crystal, space group, theory, Fermi-level density of states [per eV per atom]
cubic AlNiSc4, "F-43m, No. 216", r2SCAN, 0.82
tetragonal Ga6Zn2Sr, "P4/mmm, No. 123", r2SCAN, 0.30
hexagonal Al3NiHf3Si2, "P-62m, No. 189", r2SCAN, 0.50
Sc6Cu5In, Cmmm, r2SCAN, 0.60
hexagonal InAuYb, "P-62m, No. 189", r2SCAN, 0.95
SrCo2Al3, Cmcm, r2SCAN, 0.55
hexagonal AlCrMg14, "P-6m2, No. 187", r2SCAN, 0.38
PdPt7Ge2Bi2, I4/mmm, r2SCAN, 0.50
VMoPd4, P4/mmm, r2SCAN, 0.65
tetragonal ZnNi12Sb3, "P4/mmm, No. 123", r2SCAN, 0.63
hexagonal Ga2Ni3Y, "P6/mmm, No. 191", r2SCAN, 0.50
orthorhombic GaZr2Te, "Cmcm, No. 63", r2SCAN+rVV10, 0.36
monoclinic Ga3In4Zn, "C2/m, No. 12", r2SCAN, 0.38
orthorhombic PdLaSi2, "Cmcm, No. 63", r2SCAN, 0.37
FeCo4, I4/m, r2SCAN, 0.73
monoclinic Au4Cu2Ba3, "C2/m, No. 12", r2SCAN, 0.34